* CdHgS2 [P3m1]: PET-OMAD-S (machine-learned potential) wavenumber of the lowest-lying optical phonon at the Brillouin zone centre (negative if imaginary) 28.81 cm^-1
* KSnAs [P6₃mc]: HSE06 with spin-orbit coupling overall proportion of CBM spin polarization along one axis from HSE06 50 %, Eg^dir − Eg (HSE06+SOC) 0.03 eV, ΔE_valley (VBM, HSE06) 0.000 meV
* ZrNbMo₂ [Fm3̄m]: MACE-MPA-0 (machine-learned potential) wavenumber of the lowest-lying optical phonon at the Brillouin zone centre (negative if imaginary) 144.4 cm^-1
* InGaNAs [Pmm2]: PBEsol average DOS within approximately ±0.2 eV of the Fermi level 0.239 states/eV per atom, average band velocity magnitude at EF 5.277 10⁵ m/s, ħω_p (directional average) 3.271 eV, directionally averaged resistivity–mean free path product 27.11 10⁻¹⁶ Ω m²
* AgVCl₄ [Fdd2]: r2SCAN+rVV10 maximum atomic magnetic moment μ_max 1.73 Bohr magnetons, saturation magnetisation μ_0M_s 0.00 T, min(E_non-FM) − EFM -40.6 meV per magnetic atom
* antifluorite Mg₂Ge: HSEsol net spin moment 0.00 Bohr magnetons per atom
* UTc2Ga [P63/mmc]: PBE net spin moment 0.00 Bohr magnetons per atom
* HfTaVC₂ [R3m]: SevenNet-0 (machine-learned potential) wavenumber of the lowest-lying optical phonon at the Brillouin zone centre (negative if imaginary) 84.65 cm^-1